DFT results

DFT-HSE06 gives InNaP2O7 (No. 5) a calculated min. direct gap of 6.16 eV and a calculated fundamental gap including spin–orbit effects of 5.87 eV. r²SCAN+rVV10 with HSE06 band edges gives the point defect Si_S in Ac3Si2S8I (No. 15) (Wyckoff position 8f (0.22, 0.43, 0.41), at the chemical potential limit most favorable to the defect) (remark: further charges may be stable) an E_form (EF at midgap) of 3.49 eV.